BiSBr (P21/m), sheet, 2 monolayers by rVV10 → cleavage energy 0.30 J m⁻²